compound & space group & method & result \\
\hline
L12 LuGa$_{3}$ & - & r²SCAN & volume of the conventional unit cell 72.52 Å³; number of atoms in the cell 4; volume per atom 18.13 Å³ \\
orthorhombic IrGe$_{2}$ & Pnnm & r2SCAN-L & volume of the conventional unit cell 105.1 Å³; number of atoms in the cell 6 \\
ScMn2Ga5 & I4/mmm & r²SCAN & volume of the conventional unit cell 248.6 Å³; number of atoms in the cell 16; volume per atom 15.54 Å³ \\
PtAgCu & P3m1 & r2SCAN+D3(BJ) & volume of the conventional unit cell 43.22 Å³; number of formula units Z 1 \\
monoclinic ordered AuIn$_{0.5}$Al$_{0.5}$SSe & C2 & SevenNet-l3i5 (machine-learned potential) & volume of the conventional unit cell 412.0 Å³; number of atoms in the cell 16; volume per atom 25.75 Å³ \\
hexagonal La$_{2}$PdNiPb$_{2}$ & P$\bar{6}$m2 & PET-OMat-S (machine-learned potential) & volume of the conventional unit cell (6 atoms) 151.6 Å³ \\
orthorhombic Sc$_{2}$Mn$_{3}$Co & Cmcm & r²SCAN & volume of the conventional unit cell (Z = 4) 375.8 Å³ \\
Ba2ZrTiO6 & Fm-3m & r²SCAN & volume of the conventional unit cell (40 atoms) 549.6 Å³ \\